DFT results

Task: estimate the PBE result for layered LiRhO2 [R-3m].
Answer: volume of the conventional unit cell (hexagonal axes) 116.5 Å³ and number of atoms in the cell 12

Q: What does PBE give for cubic MnNiAlSi [F-43m]?
A: The conventional cell volume (Z = 4) is 183.0 Å³.

Q: What does PET-MAD-S 1.6 (machine-learned potential) give for orthorhombic Ta2AsP [Imm2]?
A: The volume of the conventional unit cell is 132.1 Å³ and the number of formula units Z is 2.

Q: What does r2SCAN give for cubic Ba4LaPu3O12 [Im-3m]?
A: The cell volume is 694.0 Å³ and the number of atoms in the cell is 40.